With r2SCAN + spin-orbit coupling, we obtain for free holes in Hf-Ni-Ga-Bi compound Hf2Ni2GaBi (space group I-42d) (remark: The undoped crystal's own electrons and holes change the coefficient by 10 μV/K or more up to 10¹⁹ per cm³ at 600 K and up to 10²⁰ at 900 K, and the second set's often at heavier doping and lower temperature too. Those values, of which some even have their sign reversed, hang on the gap, and on giving electrons and holes the same relaxation time. HSE06 gives these bands a gap of 0.42 eV) an absolute Seebeck coefficient S(T = 900 K) at doping level N = 1e+18 cm⁻³ of -86 uV/K, an absolute Seebeck coefficient S(T = 900 K) at doping level N = 1e+19 cm⁻³ of 19 uV/K, an absolute Seebeck coefficient S(T = 900 K) at doping level N = 1e+20 cm⁻³ of 304 uV/K and an absolute Seebeck coefficient S(T = 900 K) at doping level N = 1e+21 cm⁻³ of 155 uV/K. Calculations on electron carriers in magnesium nickel hydride MgNi2H3 (space group Cmce) with r2SCAN + spin-orbit coupling (remark: The undoped crystal's own electrons and holes change the coefficient by 10 μV/K or more up to 10²¹ per cm³ at 300 K, up to 10²¹ at 600 K and up to 10²¹ at 900 K, and the second set's often at heavier doping and lower temperature too. Those values, of which some even have their sign reversed, hang on the overlap, and on giving electrons and holes the same relaxation time. r2SCAN can close a real gap) yield an absolute Seebeck coefficient S(T = 900 K) at doping level N = 1e+18 cm⁻³ of 2 uV/K, an absolute Seebeck coefficient S(T = 900 K) at doping level N = 1e+19 cm⁻³ of 2 uV/K, an absolute Seebeck coefficient S(T = 900 K) at doping level N = 1e+20 cm⁻³ of 2 uV/K and an absolute Seebeck coefficient S(T = 900 K) at doping level N = 1e+21 cm⁻³ of 4 uV/K. Calculations on holes in Cu3AsS4 (space group P-43m) with r2SCAN + spin-orbit coupling (remark: The undoped crystal's own electrons and holes change the coefficient by 10 μV/K or more up to 10²¹ per cm³ at 300 K, up to 10²¹ at 600 K and up to 10²¹ at 900 K, and the second set's often at heavier doping and lower temperature too. Those values hang on the overlap, and on giving electrons and holes the same relaxation time. r2SCAN can close a real gap. HSE06 gives these bands no gap) yield an absolute Seebeck coefficient S(T = 900 K) at doping level N = 1e+18 cm⁻³ of 43 uV/K, an absolute Seebeck coefficient S(T = 900 K) at doping level N = 1e+19 cm⁻³ of 43 uV/K, an absolute Seebeck coefficient S(T = 900 K) at doping level N = 1e+20 cm⁻³ of 44 uV/K and an absolute Seebeck coefficient S(T = 900 K) at doping level N = 1e+21 cm⁻³ of 49 uV/K. Calculations on electrons in Hg3CdS4 (space group I-42m) with HSE06 + spin-orbit coupling yield an absolute Seebeck coefficient S(T = 900 K) at doping level N = 1e+18 cm⁻³ of -332 uV/K and an absolute Seebeck coefficient S(T = 900 K) at doping level N = 1e+19 cm⁻³ of -164 uV/K. With r2SCAN + spin-orbit coupling, we obtain for electrons in Ca3GeO (space group Pnma) (remark: The undoped crystal's own electrons and holes change the coefficient by 10 μV/K or more up to 10¹⁸ per cm³ at 600 K and up to 10¹⁹ at 900 K, and the second set's often at heavier doping and lower temperature too. Those values hang on the gap, and on giving electrons and holes the same relaxation time. r2SCAN usually makes a gap too narrow. HSE06 gives these bands a gap of 0.65 eV) an absolute Seebeck coefficient S(T = 900 K) at doping level N = 1e+18 cm⁻³ of -26 uV/K, an absolute Seebeck coefficient S(T = 900 K) at doping level N = 1e+19 cm⁻³ of -258 uV/K, an absolute Seebeck coefficient S(T = 900 K) at doping level N = 1e+20 cm⁻³ of -166 uV/K and an absolute Seebeck coefficient S(T = 900 K) at doping level N = 1e+21 cm⁻³ of -62 uV/K. With HSE06 + spin-orbit coupling, we obtain for electron carriers in C2H8Li2N10O3 (space group P-1) (remark: The electrons are so heavy that they may hop rather than move in bands, which the calculation assumes) an absolute Seebeck coefficient S(T = 900 K) at doping level N = 1e+18 cm⁻³ of -739 uV/K, an absolute Seebeck coefficient S(T = 900 K) at doping level N = 1e+19 cm⁻³ of -540 uV/K, an absolute Seebeck coefficient S(T = 900 K) at doping level N = 1e+20 cm⁻³ of -341 uV/K and an absolute Seebeck coefficient S(T = 900 K) at doping level N = 1e+21 cm⁻³ of -137 uV/K. Calculations on free holes in potassium oxide K2O2 (space group Cmce) with HSE06 + spin-orbit coupling (remark: The holes are so heavy that they may hop rather than move in bands, which the calculation assumes) yield an absolute Seebeck coefficient S(T = 900 K) at doping level N = 1e+18 cm⁻³ of 895 uV/K, an absolute Seebeck coefficient S(T = 900 K) at doping level N = 1e+19 cm⁻³ of 697 uV/K, an absolute Seebeck coefficient S(T = 900 K) at doping level N = 1e+20 cm⁻³ of 498 uV/K and an absolute Seebeck coefficient S(T = 900 K) at doping level N = 1e+21 cm⁻³ of 302 uV/K. Calculations on electron carriers in calcium aluminum oxide CaAl2O4 (space group P2_1/m) with r2SCAN + spin-orbit coupling yield an absolute Seebeck coefficient S(T = 900 K) at doping level N = 1e+18 cm⁻³ of -760 uV/K, an absolute Seebeck coefficient S(T = 900 K) at doping level N = 1e+19 cm⁻³ of -561 uV/K, an absolute Seebeck coefficient S(T = 900 K) at doping level N = 1e+20 cm⁻³ of -363 uV/K and an absolute Seebeck coefficient S(T = 900 K) at doping level N = 1e+21 cm⁻³ of -169 uV/K. Calculations on electron carriers in magnesium mercury oxide Mg3HgO4 (space group Cmmm) with HSE06 + spin-orbit coupling yield an absolute Seebeck coefficient S(T = 900 K) at doping level N = 1e+18 cm⁻³ of -472 uV/K, an absolute Seebeck coefficient S(T = 900 K) at doping level N = 1e+19 cm⁻³ of -277 uV/K and an absolute Seebeck coefficient S(T = 900 K) at doping level N = 1e+20 cm⁻³ of -111 uV/K. With r2SCAN + spin-orbit coupling, we obtain for electron carriers in strontium magnesium hydride Sr6Mg7H26 (space group C2/m) an absolute Seebeck coefficient S(T = 900 K) at doping level N = 1e+18 cm⁻³ of -669 uV/K, an absolute Seebeck coefficient S(T = 900 K) at doping level N = 1e+19 cm⁻³ of -470 uV/K, an absolute Seebeck coefficient S(T = 900 K) at doping level N = 1e+20 cm⁻³ of -272 uV/K and an absolute Seebeck coefficient S(T = 900 K) at doping level N = 1e+21 cm⁻³ of -87 uV/K. With HSE06 + spin-orbit coupling, we obtain for electron carriers in lithium copper arsenide Li2CuAs (space group P6_3/mmc) an absolute Seebeck coefficient S(T = 900 K) at doping level N = 1e+18 cm⁻³ of 45 uV/K, an absolute Seebeck coefficient S(T = 900 K) at doping level N = 1e+19 cm⁻³ of 44 uV/K, an absolute Seebeck coefficient S(T = 900 K) at doping level N = 1e+20 cm⁻³ of 30 uV/K and an absolute Seebeck coefficient S(T = 900 K) at doping level N = 1e+21 cm⁻³ of -36 uV/K. Calculations on free holes in lead tin telluride PbSn3Te4 (space group Pm-3m) with r2SCAN + spin-orbit coupling (remark: The undoped crystal's own electrons and holes change the coefficient by 10 μV/K or more up to 10¹⁹ per cm³ at 300 K, up to 10¹⁹ at 600 K and up to 10²⁰ at 900 K, and the second set's often at heavier doping and lower temperature too. Those values hang on the overlap, and on giving electrons and holes the same relaxation time. r2SCAN can close a real gap. HSE06 gives these bands no gap) yield an absolute Seebeck coefficient S(T = 900 K) at doping level N = 1e+18 cm⁻³ of 99 uV/K, an absolute Seebeck coefficient S(T = 900 K) at doping level N = 1e+19 cm⁻³ of 120 uV/K, an absolute Seebeck coefficient S(T = 900 K) at doping level N = 1e+20 cm⁻³ of 195 uV/K and an absolute Seebeck coefficient S(T = 900 K) at doping level N = 1e+21 cm⁻³ of 92 uV/K.